Simulation summary

vdW-DF-cx+SOC gives HfMnIrRh (space group F-43m) a net moment of 4.78 μB/formula unit.